First-principles data

LuSi2 in I41/amd, no. 141 by DFT (PBEsol) -> cell volume 214.5 Å³, number of formula units Z 4
Ta2CSeS in Cm, no. 8 by r2SCAN+rVV10 -> cell volume 166.0 Å³, number of atoms in the cell 10
In3P2Sb in Pmm2, no. 25 by r2SCAN meta-GGA -> volume of the unit cell (Z = 2) 343.6 Å³
Rb2KSnF6 in R-3m, no. 166 by r2SCAN meta-GGA -> volume of the unit cell (hexagonal axes) 1265 Å³, number of formula units Z 6